Calculated properties

Rb2Os3O5Cl7 in C2/c, neutral Cl vacancy, site 8f at 0.15 0.44 0.32, Cl-rich; r2SCAN; formation energy: 1.7 eV
Pd6NiCu in P4/mmm, neutral Ni_Pd center (next to 2 Cu, 2 Ni and 8 Pd), 32-atom cell, from the pure elements; r2SCAN (remark: doubtful: the cells may be in different spin or electronic states, so their differences needn't come from the stated change); formation energy: -0.1 eV
Sr2InSbO6 in P21/c, neutral In-on-Sb antisite, 40-atom cell, from the pure elements; r2SCAN+D3(BJ)-ATM (remark: doubtful: it includes the strain energy of another functional's geometry); formation energy: 4.5 eV
NiAs-type IrSn, neutral V_Sn center, Sn-rich; r2SCAN (remark: ends as Ir on Sn's site beside a vacancy of Ir); formation energy: 3.7 eV
Nb4AlC2 in Cmcm, neutral V_Al center, Al-rich; r2SCAN; formation energy: 2.1 eV